Simulation summary

At the r²SCAN level, ScTiCo4 (space group F-43m) shows a real part ε$_{1}$ of the complex permittivity for 633 nm light of -5.5 and an imaginary part of the relative permittivity at 633 nm of 26. According to r²SCAN, Cu$_{3}$In (space group Pmmn) has a real part ε$_{1}$ of the complex permittivity for 633 nm light of -12 and an imaginary part of the relative permittivity at 633 nm of 3.4. At the r²SCAN level, Cu2ZnSnSe4 (space group I-42m) shows a real part ε$_{1}$ of the complex permittivity for 633 nm light of 7.0 and an imaginary part of the relative permittivity at 633 nm of 3.8. At the r²SCAN level, TaNb6Ga (space group Pm-3) shows a real part ε$_{1}$ of the complex permittivity for 633 nm light of -5.1 and an imaginary part of the relative permittivity at 633 nm of 28. According to r²SCAN, SrLaPt$_{2}$In$_{4}$ (space group Amm2) has a real part ε$_{1}$ of the complex permittivity for 633 nm light of 2.0 and an imaginary part of the relative permittivity at 633 nm of 18. According to r²SCAN, MgAgAl$_{4}$ (space group C2/m) has a real part ε$_{1}$ of the complex permittivity for 633 nm light of -25 and an imaginary part of the relative permittivity at 633 nm of 30. According to r²SCAN, ScCu$_{3}$Ge$_{2}$ (space group C2/m) has a real part ε$_{1}$ of the complex permittivity for 633 nm light of -2.2 and an imaginary part of the relative permittivity at 633 nm of 21. At the r²SCAN level, HfZnAl (space group P6$_{3}$/mmc) shows a real part ε$_{1}$ of the complex permittivity for 633 nm light of 4.9 and an imaginary part of the relative permittivity at 633 nm of 19. According to r²SCAN, Sc$_{5}$RuPt$_{4}$ (space group P4/mmm) has a real part ε$_{1}$ of the complex permittivity for 633 nm light of -7.8 and an imaginary part of the relative permittivity at 633 nm of 8.9. At the r²SCAN level, Ba$_{2}$Pt$_{4}$InSb$_{3}$ (space group P$\bar{4}$m2) shows a real part ε$_{1}$ of the complex permittivity for 633 nm light of -2.9 and an imaginary part of the relative permittivity at 633 nm of 16. At the r²SCAN level, LaNiRh2B (space group P4/mmm) shows a real part ε$_{1}$ of the complex permittivity for 633 nm light of 6.0 and an imaginary part of the relative permittivity at 633 nm of 30. According to r²SCAN, Sc$_{2}$NiPt (space group P4/mmm) has a real part ε$_{1}$ of the complex permittivity for 633 nm light of -3.8 and an imaginary part of the relative permittivity at 633 nm of 7.4.